## Ti6FeGa2 [P-62m]
MACE-MPA-0 (machine-learned potential) results
cell volume V (9 atoms): 142.6 Å³

## BaLaTeS [C2/m]
hybrid DFT (HSE06) results
cell volume V (16 atoms): 524.3 Å³

## PN5S3F2 [R3m]
r2SCAN+rVV10 results
cell volume V (hexagonal axes, 99 atoms): 1534 Å³

## Ba2RhPdGa [P4/nmm]
DFT (r2SCAN) results
cell volume V (Z = 2): 300.0 Å³
volume per atom: 30.00 Å³

## 2-manganese tetraphosphide
PET-OMat-S (machine-learned potential) results
cell volume V: 145.3 Å³
number of formula units Z: 2
volume per atom: 14.53 Å³

## AuRhGeS4 [Imma]
PET-OMat-S (machine-learned potential) results
cell volume V (Z = 4): 532.8 Å³

## Mg3ZnSe4 [Cmmm]
DFT (r2SCAN) results
cell volume V (16 atoms): 320.3 Å³

## Zr4Ru3Rh [Amm2]
r2SCAN+rVV10 results
cell volume V: 281.1 Å³
number of atoms in the cell: 16

## Tm6CoBi2 [P-62m]
DFT (r2SCAN) results
cell volume V (Z = 1): 237.4 Å³

## CrWF6 [P312]
r2SCAN+U results
cell volume V (Z = 1): 98.48 Å³
volume per atom: 12.31 Å³

## SrCaB4C4 [P4/nbm]
hybrid DFT (HSE06) results
cell volume V (20 atoms): 224.2 Å³

## Al3P2As [P3m1]
DFT (PBEsol) results
cell volume V: 127.8 Å³
number of formula units Z: 1

## GaAlAs2 [P-4m2]
PBE+D3(BJ) results
cell volume V: 182.9 Å³
number of formula units Z: 2

## AuBiAsCl [R3m]
PBE+D3(BJ) results
cell volume V (hexagonal axes): 300.0 Å³
number of atoms in the cell: 12

## PbGeTeO6 [P312]
MACE-MPA-0 (machine-learned potential) results
cell volume V (9 atoms): 128.7 Å³

## La6(B3O9)(BO3)3 [Pm]
DFT (r2SCAN) results
cell volume V (30 atoms): 392.1 Å³
volume per atom: 13.07 Å³

## SbB7N8 [Amm2]
rev-vdW-DF2 results
cell volume V (Z = 2): 323.6 Å³

## InAl7 [P4/mmm]
optB86b-vdW results
cell volume V: 142.0 Å³
number of atoms in the cell: 8
volume per atom: 17.75 Å³

## Sm3Lu3MoTe2 [Amm2]
DFT (r2SCAN) results
cell volume V (Z = 2): 500.6 Å³

## 2H-ScCuO2 [P63/mmc]
DFT (PBEsol) results
cell volume V (8 atoms): 100.2 Å³

## Ba6Se3S2 [C2]
SOGGA11 results
cell volume V: 852.1 Å³
number of formula units Z: 2

## LiCl [P63mc]
DFT (PBEsol) results
cell volume V (Z = 2): 80.48 Å³

## Ba2OsO5 [Pnma]
DFT (r2SCAN) results
cell volume V (Z = 4): 481.3 Å³
volume per atom: 15.04 Å³

## TaAl2 [Cmmm]
AM05 results
cell volume V (Z = 4): 188.9 Å³